Computed values

Task: estimate the DFT (PBE) result for ZrHfSi4 (No. 38).
Answer: volume of the unit cell (12 atoms) 199.3 Å³

Task: estimate the DFT (PBEsol) result for CdTe (No. 181).
Answer: volume of the unit cell (6 atoms) 182.7 Å³

Q: What does hybrid DFT (HSE06) give for Sn2Ta (No. 70)?
A: The volume of the unit cell (Z = 16) is 1065 Å³.

Q: What does r²SCAN+U give for Ti23CrO48 (No. 47)?
A: The volume of the unit cell (72 atoms) is 749.5 Å³.

Task: estimate the DFT (r2SCAN) result for Mg2CdZnTe4 (I-42m).
Answer: volume of the unit cell 1048 Å³ and number of formula units Z 4

Task: estimate the DFT (r2SCAN) result for Zn3HgMgS3Te2 (No. 8).
Answer: volume of the unit cell (20 atoms) 495.4 Å³

Q: What does PET-MAD-S 1.6 (machine-learned potential) give for Sr4PSbICl (No. 10)?
A: The volume of the unit cell (Z = 1) is 283.5 Å³.

Task: estimate the DFT (r2SCAN) result for PdBaO3 (No. 12).
Answer: volume of the unit cell 298.8 Å³ and number of atoms in the cell 20

Q: What does r²SCAN+U give for Zn2Co3O8 (P-1)?
A: The volume of the unit cell is 127.3 Å³ and the number of formula units Z is 1.

Q: What does CHGNet 0.3.0 (machine-learned potential) give for Ag3Cd2AsO6 (C2/m)?
A: The volume of the unit cell (Z = 2) is 354.9 Å³ and the volume per atom is 14.79 Å³.

Q: What does PET-OMAD-S+D3(BJ) (machine-learned potential) give for Ga2InPAs2 (No. 44)?
A: The volume of the unit cell (Z = 2) is 274.2 Å³.

Task: estimate the r²SCAN+U+rVV10 result for CrTl4I6 (No. 66).
Answer: volume of the unit cell 1591 Å³ and number of atoms in the cell 44

Task: estimate the DFT (PBE) result for PtPdSi2 (Pmc21).
Answer: volume of the unit cell (8 atoms) 121.6 Å³

Task: estimate the DFT (r2SCAN) result for Hg5Mg3S5Te3 (No. 156).
Answer: volume of the unit cell 452.7 Å³ and number of formula units Z 1

Task: estimate the DFT (PBEsol) result for SrGeV2O8 (C2/m).
Answer: volume of the unit cell (Z = 2) 329.5 Å³

Task: estimate the DFT (PBEsol) result for WMgCa2O6 (No. 225).
Answer: volume of the unit cell (40 atoms) 468.3 Å³

Q: What does DFT (r2SCAN) give for YNiBeB (P212121)?
A: The volume of the unit cell (16 atoms) is 201.3 Å³ and the volume per atom is 12.58 Å³.

Q: What does DFT (r2SCAN) give for Zn2Au3Ca3 (No. 63)?
A: The volume of the unit cell (Z = 4) is 718.1 Å³.

Q: What does vdW-DF-cx give for Ag2YBa (No. 123)?
A: The volume of the unit cell is 107.0 Å³ and the number of atoms in the cell is 4.

Task: estimate the DFT (r2SCAN) result for Li2PdO2 (Immm).
Answer: volume of the unit cell 103.4 Å³, number of atoms in the cell 10 and volume per atom 10.34 Å³

Task: estimate the DFT (r2SCAN) result for NbTaN2 (No. 187).
Answer: volume of the unit cell 43.37 Å³, number of formula units Z 1 and volume per atom 10.84 Å³

Q: What does r²SCAN+U give for CoLa2O4 (No. 139)?
A: The volume of the unit cell is 204.3 Å³, the number of atoms in the cell is 14 and the volume per atom is 14.59 Å³.

Q: What does DFT (r2SCAN) give for MgMoN2 (P63/mmc)?
A: The volume of the unit cell is 77.12 Å³, the number of formula units Z is 2 and the volume per atom is 9.640 Å³.

Q: What does PET-MAD-S 1.6+D3(BJ) (machine-learned potential) give for Sb2BiBrI2 (No. 4) (remark: doubtful: it relaxed to a cell whose proportions differ from the given one's by over 8%)?
A: The volume of the unit cell (Z = 2) is 420.1 Å³.